Hf3TaC2N2 (P4/mmm) | DFT (LDA) | unit cell volume (8 atoms) 90.14 Å³ | volume per atom 11.27 Å³
Lu3InC (Pm-3m) | DFT (LDA) | unit cell volume (5 atoms) 101.2 Å³